Calculated properties

According to r2SCAN+rVV10, LiTl2PaSe4 [P2/m] has an energy above hull of 0.0 meV/atom, a cohesive energy of 4.13 eV/atom, a density of 7.30 g/cm³ and a formation energy with spin-orbit coupling of -1.102 eV/atom. According to r²SCAN, BiAlTeO6 [P312] has an energy above hull of 0.0 meV/atom, a cohesive energy of 4.63 eV/atom, a density of 6.81 g/cm³ and a formation energy with spin-orbit coupling of -1.764 eV/atom. At the r2SCAN+rVV10 level, C12H10N2PtS2 [C2/c] shows an energy above hull of 212 meV/atom, a cohesive energy of 5.11 eV/atom, a density of 2.51 g/cm³ and a formation energy with spin-orbit coupling of -0.002 eV/atom. At the r²SCAN level, Ta4Pt5Ge5 [I-4] shows an energy above hull of 0.0 meV/atom, a cohesive energy of 6.22 eV/atom, a density of 12.68 g/cm³ and a formation energy with spin-orbit coupling of -0.535 eV/atom. At the r²SCAN level, Y3InO6 [R-3] shows an energy above hull of 9 meV/atom, a cohesive energy of 6.54 eV/atom and a density of 5.48 g/cm³. According to r2SCAN+rVV10, NaW2O2F9 [P2/c] has an energy above hull of 0.0 meV/atom, a cohesive energy of 5.12 eV/atom, a density of 4.80 g/cm³ and a formation energy with spin-orbit coupling of -2.859 eV/atom. According to r2SCAN+rVV10, Na2Sc2ThTe6 [C2/m] has an energy above hull of 24 meV/atom, a cohesive energy of 4.30 eV/atom, a density of 5.32 g/cm³ and a formation energy with spin-orbit coupling of -1.383 eV/atom. According to r2SCAN+rVV10, C24H18Cl2N4O2 [P-1] has an energy above hull of 190 meV/atom, a cohesive energy of 5.26 eV/atom and a density of 1.56 g/cm³. At the r2SCAN+U+rVV10 level, Cs2VBr4Cl2 [Fmmm] shows an energy above hull of 11 meV/atom and a density of 4.12 g/cm³. According to r2SCAN+U, K2CeAlSi4O12 [C2/c] has an energy above hull of 0.0 meV/atom and a density of 2.96 g/cm³. At the r²SCAN level, barium calcium tungstate [R-3] shows an energy above hull of 0.0 meV/atom, a cohesive energy of 6.19 eV/atom, a density of 6.66 g/cm³ and a formation energy with spin-orbit coupling of -3.068 eV/atom. According to r2SCAN+rVV10, Ga2SnTe4 [Cccm] has an energy above hull of 43 meV/atom, a cohesive energy of 3.11 eV/atom, a density of 5.89 g/cm³ and a formation energy with spin-orbit coupling of -0.305 eV/atom. According to r2SCAN+rVV10, Rb3Pr2BiS6 [C2/m] (remark: 4f levels left out) has an energy above hull of 0.0 meV/atom, a density of 4.46 g/cm³ and a formation energy with spin-orbit coupling of -1.698 eV/atom. At the r²SCAN level, KTlSiF6 [P312] shows an energy above hull of 66 meV/atom, a cohesive energy of 4.51 eV/atom, a density of 4.00 g/cm³ and a formation energy with spin-orbit coupling of -3.056 eV/atom. According to r2SCAN+rVV10, Cs2Pt3NpS6 [Fmmm] has an energy above hull of 0.0 meV/atom, a cohesive energy of 4.78 eV/atom, a density of 6.87 g/cm³ and a formation energy with spin-orbit coupling of -1.158 eV/atom. According to r2SCAN+rVV10, KMgAsSe3 [P21/m] has an energy above hull of 66 meV/atom, a cohesive energy of 3.22 eV/atom and a density of 3.77 g/cm³. According to r²SCAN, Cu2MgTiSe4 [I-42m] has an energy above hull of 73 meV/atom, a cohesive energy of 3.90 eV/atom and a density of 4.69 g/cm³. According to r²SCAN, Ce3AgSiS7 [P63] has an energy above hull of 0.0 meV/atom, a cohesive energy of 5.13 eV/atom and a density of 4.79 g/cm³. According to r2SCAN+rVV10, K4N2Br3 [C2/c] has an energy above hull of 63 meV/atom, a cohesive energy of 3.31 eV/atom and a density of 2.56 g/cm³. At the r²SCAN level, Cd2(OH)3Cl [Pnma] shows an energy above hull of 0.0 meV/atom, a cohesive energy of 3.33 eV/atom and a density of 4.10 g/cm³. At the r2SCAN+U level, AcMn2PaO8 [I-4] shows an energy above hull of 203 meV/atom, a density of 7.17 g/cm³ and a formation energy with spin-orbit coupling of -2.743 eV/atom. According to r²SCAN, LuGa(BO3)2 [R-3] has an energy above hull of 4 meV/atom, a cohesive energy of 6.49 eV/atom and a density of 6.11 g/cm³. According to r2SCAN+rVV10, La6CoCl11 [P42/n] has an energy above hull of 17 meV/atom, a cohesive energy of 4.89 eV/atom and a density of 4.61 g/cm³. According to r²SCAN, GdYO2(OH)2 [Pm] has an energy above hull of 1 meV/atom, a cohesive energy of 5.84 eV/atom and a density of 5.72 g/cm³. According to r2SCAN+rVV10, CsTlGa2Br8 [R-3] has an energy above hull of 11 meV/atom, a cohesive energy of 2.95 eV/atom, a density of 4.41 g/cm³ and a formation energy with spin-orbit coupling of -1.177 eV/atom. At the r²SCAN level, MgCdSi2P4 [I-4] shows an energy above hull of 0.0 meV/atom, a cohesive energy of 3.62 eV/atom and a density of 3.13 g/cm³. At the r²SCAN level, hexagonal lithium phosphide shows an energy above hull of 0.0 meV/atom, a cohesive energy of 2.83 eV/atom and a density of 1.47 g/cm³. Experiment gives Li3P (P63/mmc) a density of 1.44 g/cm³ (hexagonal, calculated from X-ray cell). According to r2SCAN+rVV10, AuO [C2/m] has an energy above hull of 63 meV/atom, a cohesive energy of 3.41 eV/atom, a density of 11.86 g/cm³ and a formation energy with spin-orbit coupling of -0.094 eV/atom. According to r2SCAN+rVV10, Ta3TeI4Cl3 [P3m1] has an energy above hull of 6 meV/atom, a cohesive energy of 4.32 eV/atom, a density of 6.63 g/cm³ and a formation energy with spin-orbit coupling of -0.922 eV/atom. According to r2SCAN+rVV10, Ac3US7 [Cmcm] has an energy above hull of 70 meV/atom, a cohesive energy of 5.79 eV/atom, a density of 5.97 g/cm³ and a formation energy with spin-orbit coupling of -2.244 eV/atom. At the r2SCAN+rVV10 level, Ba3CaSe4 [Cmmm] shows an energy above hull of 47 meV/atom, a cohesive energy of 4.80 eV/atom and a density of 4.75 g/cm³. According to r2SCAN+rVV10, Rb2SiSe4 [C2/m] has an energy above hull of 0.0 meV/atom, a cohesive energy of 3.47 eV/atom and a density of 3.82 g/cm³.